DFT results

## CoFeGe₂O₆ (C2/c), calculated at 600 K
r2SCAN+U results
cubic anharmonicity of the forces at classical thermal amplitudes as a percentage of the harmonic term: 22
Γ_4ph as a percentage of Γ_total for heat-carrying phonons: 9
percentage contribution of tunneling to thermal conductivity: 16